Simulation summary

According to r²SCAN, MnPdCu₄ (#12) has a unit cell volume of 151.6 Å³ and a number of atoms in the cell of 12.
According to r²SCAN, NaSbSe2 (R-3m) has a unit cell volume (hexagonal axes, Z = 3) of 310.0 Å³ and a volume per atom of 25.83 Å³.
According to r²SCAN, YPt₂Si (#62) has a unit cell volume of 279.0 Å³, a number of formula units Z of 4 and a volume per atom of 17.44 Å³.
At the PBEsol level, Sr2TiN2Cl2 (I4/mmm) shows a unit cell volume of 248.9 Å³, a number of atoms in the cell of 14 and a volume per atom of 17.78 Å³.
At the rev-vdW-DF2 level, Mo2S3Se (Pmn21) shows a unit cell volume of 226.4 Å³ and a number of formula units Z of 2.
At the PBEsol+D3(BJ) level, NaGaH₄ (#216) shows a unit cell volume of 287.5 Å³, a number of formula units Z of 4 and a volume per atom of 11.98 Å³.
According to PBE, LaScAl₂O₆ (#164) has a unit cell volume (Z = 1) of 121.2 Å³ and a volume per atom of 12.12 Å³.
According to PBEsol, Au₂SbSe (#8) has a unit cell volume of 170.6 Å³ and a number of formula units Z of 2.
At the r²SCAN level, Pb₂Sn₃HgTe₆ (#12) shows a unit cell volume of 780.5 Å³ and a number of atoms in the cell of 24.
According to r2SCAN+rVV10, BaCd₂P₂ (#164) has a unit cell volume (5 atoms) of 126.8 Å³ and a volume per atom of 25.35 Å³.
According to PBEsol, AgCu₂Ti (#216) has a unit cell volume of 222.3 Å³, a number of atoms in the cell of 16 and a volume per atom of 13.89 Å³.
At the SevenNet-l3i5 (machine-learned potential) level, Y₂MnPd₄As₃ (#115) shows a unit cell volume of 188.5 Å³ and a number of formula units Z of 1.
According to optB88-vdW, Hf₄Si₂CN (#164) has a unit cell volume of 122.0 Å³ and a number of formula units Z of 1.
At the r²SCAN level, Y₄CoRh (#15) shows a unit cell volume of 598.1 Å³ and a number of atoms in the cell of 24.
According to PET-OMAD-S (machine-learned potential), MgCdZn₂Te₃S (#8) has a unit cell volume of 450.6 Å³ and a number of formula units Z of 2.
At the PBEsol level, PbZn₄Te₅ (#119) shows a unit cell volume (20 atoms) of 618.7 Å³.
According to PBE, La₂CoCrO₆ (#14) has a unit cell volume (Z = 2) of 232.6 Å³.
At the PET-OMat-S (machine-learned potential) level, MnFe2Si3 (Cmmm) shows a unit cell volume of 159.1 Å³, a number of formula units Z of 2 and a volume per atom of 13.26 Å³.
At the PBEsol level, CrB-type NiB shows a unit cell volume (8 atoms) of 62.72 Å³.
According to r²SCAN, Cs2NaOsO6 (Fmm2) has a unit cell volume of 680.0 Å³ and a number of atoms in the cell of 40.
At the PBEsol level, Li₂CdSnTe₄ (#82) shows a unit cell volume (16 atoms) of 516.9 Å³ and a volume per atom of 32.31 Å³.
At the SevenNet-0 (machine-learned potential) level, GeTe (#194) shows a unit cell volume (Z = 2) of 109.3 Å³.
According to r²SCAN, HfSiO₄ (#65) has a unit cell volume (Z = 2) of 120.8 Å³.
At the r2SCAN+rVV10 level, CdGePSb (#24) shows a unit cell volume of 421.6 Å³, a number of atoms in the cell of 16 and a volume per atom of 26.35 Å³.